- monoclinic IrSb2 in P21/c, No. 14: CHGNet 0.3.0 (machine-learned potential) unit cell volume 273.2 Å³, number of atoms in the cell 12
- HfZrO4 in I-4m2, No. 119: PBE cell volume 172.4 Å³, number of atoms in the cell 12